Crystal; Symmetry; Case; Method; Effective mass of electrons [m₀]
GeH3BCl5PSi; P2_1/m; at a pressure of 1 GPa; r²SCAN+D3(BJ); 1.80
Rb3Nd(BO3)2; P-3m1; -; r2SCAN; 0.55
Rb2Ag2PuTe4; C2/m; -; r²SCAN+rVV10; 4.20
BiCaNa; P-62m; -; r²SCAN+rVV10; 0.11